Simulation summary

formula, symmetry, theory, result
La4SrSb5, "Immm, orthorhombic", r2SCAN+rVV10, resistivity–mean free path product along the worst axis 52.2 ×10⁻¹⁶ Ω m²
CaIrO3, R-3c, r2SCAN meta-GGA, resistivity–mean free path product along the worst axis 32.0 ×10⁻¹⁶ Ω m²; current spin polarization -100 %
BiSc3PO, "P2_1/m, monoclinic", r2SCAN meta-GGA, resistivity–mean free path product along the worst axis 62.1 ×10⁻¹⁶ Ω m²
Pt6NiHf, "P4/mmm, tetragonal", r2SCAN meta-GGA, resistivity–mean free path product along the worst axis 12.7 ×10⁻¹⁶ Ω m²